First-principles data

[r²SCAN] FeNb4S8 [P63/mmc]: hull distance = 0.0 meV/atom, energy of cohesion = 5.37 eV/atom, total density of states (TDOS) at E_F = 0.35 per eV per atom, band value of the electronic specific heat coefficient = 10.7 mJ/(mol K²), ρ = 4.81 g cm⁻³
[r²SCAN] CaAu2Zn2Ga2 [R-3m]: hull distance = 53 meV/atom, energy of cohesion = 2.92 eV/atom, total density of states (TDOS) at E_F = 0.31 per eV per atom, band value of the electronic specific heat coefficient = 5.11 mJ/(mol K²), ρ = 8.69 g cm⁻³, formation energy with SOC = -0.432 eV/atom